Computed values

Calculations on Ta0.65Al0.35O2.15 glass with r2SCAN+rVV10 (remark: a learned potential made the glass) yield a vibrational entropy at 300 K of 2.25 k_B per atom and a zero-point energy of 77.2 meV/atom.
With DFT (r2SCAN), we obtain for Sn4AlPd3Sr2 in P-4m2, tetragonal an energy above hull of 89 meV/atom, a cohesive energy of 3.92 eV/atom, a states at Fermi level of 0.40 per eV per atom, an unenhanced Sommerfeld coefficient of 9.5 mJ/(mol K²), a density of 7.05 g/cm³ and a formation energy with spin-orbit coupling of -0.666 eV/atom.
With PBEsol+DMFT, we obtain for the (110) surface of ZrNbRu2 in Fm-3m (4.5 Å film) an electronic heat capacity coefficient γ of 10.744 mJ/(mol K²).
With DFT (r2SCAN), we obtain for SnZnAg14 in Amm2, orthorhombic an energy above hull of 21 meV/atom, a cohesive energy of 2.79 eV/atom, a states at Fermi level of 0.29 per eV per atom, an unenhanced Sommerfeld coefficient of 10.9 mJ/(mol K²), a density of 10.05 g/cm³ and a formation energy with spin-orbit coupling of 0.015 eV/atom.
With DFT (r2SCAN), we obtain for ZnPdMgBa in R3m, rhombohedral an energy above hull of 25 meV/atom, a cohesive energy of 2.77 eV/atom, a states at Fermi level of 0.61 per eV per atom, an unenhanced Sommerfeld coefficient of 5.76 mJ/(mol K²) and a density of 5.22 g/cm³.
Calculations on Ir2Pt in Immm with DFT (r2SCAN) yield an energy above hull of 74 meV/atom, a cohesive energy of 6.57 eV/atom, a states at Fermi level of 1.19 per eV per atom, an unenhanced Sommerfeld coefficient of 8.43 mJ/(mol K²), a density of 22.05 g/cm³ and a formation energy with spin-orbit coupling of 0.072 eV/atom.
With DFT (r2SCAN), we obtain for NiLa2Si3 in Fmmm, orthorhombic an energy above hull of 6 meV/atom, a cohesive energy of 5.29 eV/atom, a states at Fermi level of 0.66 per eV per atom, an unenhanced Sommerfeld coefficient of 9.30 mJ/(mol K²) and a density of 5.51 g/cm³.
Calculations on the (110) ZnPd4Pt4 surface in I4/mmm, tetragonal (film thickness 5.8 Å) with PBEsol+DMFT yield an electronic heat capacity coefficient γ of 21.285 mJ/(mol K²).
Calculations on CH glass (1.738 g/cc) with r2SCAN+rVV10 (remark: a learned potential made the glass) yield a vibrational entropy at 300 K of 0.634 k_B per atom and a zero-point energy of 240 meV/atom.
With DFT (r2SCAN), we obtain for Ga2IrCr in Fm-3m, cubic an energy above hull of 34 meV/atom, a cohesive energy of 4.41 eV/atom, a states at Fermi level of 0.43 per eV per atom, an unenhanced Sommerfeld coefficient of 4.04 mJ/(mol K²), a density of 11.33 g/cm³ and a formation energy with spin-orbit coupling of -0.331 eV/atom.
Calculations on GaPdCoTi in F-43m, cubic with DFT (r2SCAN) yield an energy above hull of 37 meV/atom, a cohesive energy of 4.65 eV/atom, a states at Fermi level of 0.38 per eV per atom, an unenhanced Sommerfeld coefficient of 3.56 mJ/(mol K²) and a density of 8.48 g/cm³.
Calculations on RhZrAs in F-43m, cubic with DFT (r2SCAN) yield a vibrational entropy (50 K) of 6.0 J/(mol K), a vibrational entropy (100 K) of 26.7 J/(mol K), a vibrational entropy (200 K) of 65.7 J/(mol K), a vibrational entropy (298 K) of 92.7 J/(mol K), a vibrational entropy (600 K) of 143.1 J/(mol K) and a vibrational entropy (1000 K) of 180.9 J/(mol K).
Calculations on In8Ca3 in C2/m, monoclinic with DFT (r2SCAN) yield an energy above hull of 105 meV/atom, a cohesive energy of 2.69 eV/atom, a states at Fermi level of 0.44 per eV per atom, an unenhanced Sommerfeld coefficient of 11.4 mJ/(mol K²) and a density of 5.76 g/cm³.
Calculations on GaAlFe2La4C2 in I4/mmm, tetragonal with PBEsol+DMFT yield an electronic heat capacity coefficient γ of 32.69 mJ/(mol K²).
With DFT (r2SCAN), we obtain for Na2S4O6·2H2O in C2, monoclinic a vibrational entropy (50 K) of 41 J/(mol K), a vibrational entropy (100 K) of 119 J/(mol K), a vibrational entropy (200 K) of 256 J/(mol K), a vibrational entropy (298 K) of 362 J/(mol K), a vibrational entropy (600 K) of 592 J/(mol K) and a vibrational entropy (1000 K) of 787 J/(mol K).
With r2SCAN+rVV10, we obtain for amorphous C80Si20 at 3.101 g/cm³ (remark: a learned potential made the glass; the glass is under strong stress) a vibrational entropy at 300 K of 0.811 k_B per atom and a zero-point energy of 142 meV/atom.
With PBEsol+DMFT, we obtain for infinite-layer NiLaO2 (biaxially strained by -3% in the (100) plane) (remark: doubtful: the differences between the cells may be largely numerical noise or rounding) an electronic heat capacity coefficient γ of 22.820 mJ/(mol K²).
With DFT (r2SCAN), we obtain for Pd4Mg4Y3 in Immm, orthorhombic an energy above hull of 44 meV/atom, a cohesive energy of 3.89 eV/atom, a states at Fermi level of 0.52 per eV per atom, an unenhanced Sommerfeld coefficient of 13.5 mJ/(mol K²) and a density of 5.65 g/cm³.
Calculations on Pt2Zr2La in I4/mmm, tetragonal with DFT (r2SCAN) yield an energy above hull of 58 meV/atom, a cohesive energy of 6.31 eV/atom, a states at Fermi level of 0.69 per eV per atom, an unenhanced Sommerfeld coefficient of 8.15 mJ/(mol K²), a density of 10.03 g/cm³ and a formation energy with spin-orbit coupling of -0.971 eV/atom.
Calculations on rock-salt TaC in Fm-3m with DFT (r2SCAN) yield a vibrational entropy (50 K) of 3.4 J/(mol K), a vibrational entropy (100 K) of 13.0 J/(mol K), a vibrational entropy (200 K) of 29.4 J/(mol K), a vibrational entropy (298 K) of 42.6 J/(mol K), a vibrational entropy (600 K) of 72.0 J/(mol K) and a vibrational entropy (1000 K) of 96.0 J/(mol K). Experiment gives TaC (Fm-3m) a standard entropy of 10.13 cal/(mol K) (NaCl type, 298 K).
With DFT (r2SCAN), we obtain for Mg2Na2AsP in P4mm, tetragonal an isochoric heat capacity (50 K) of 38.4 J/(mol K), an isochoric heat capacity (100 K) of 87.0 J/(mol K), an isochoric heat capacity (200 K) of 126.6 J/(mol K), an isochoric heat capacity (298 K) of 138.0 J/(mol K), an isochoric heat capacity (600 K) of 146.4 J/(mol K) and an isochoric heat capacity (1000 K) of 148.8 J/(mol K).
Calculations on Pd8Ge2Te in C2/m, monoclinic with DFT (r2SCAN) yield an energy above hull of 9 meV/atom, a cohesive energy of 4.30 eV/atom, a states at Fermi level of 0.33 per eV per atom, an unenhanced Sommerfeld coefficient of 8.6 mJ/(mol K²), a density of 10.65 g/cm³ and a formation energy with spin-orbit coupling of -0.397 eV/atom.
Calculations on trititanium aluminide (Ti3Al) in P6_3/mmc, hexagonal with PBEsol+DMFT yield an electronic heat capacity coefficient γ of 7.784 mJ/(mol K²).
With PBEsol+DMFT, we obtain for AlTiO3 in R-3, rhombohedral (biaxially strained by +1.5% in the (0001) plane) an electronic heat capacity coefficient γ of 27.620 mJ/(mol K²).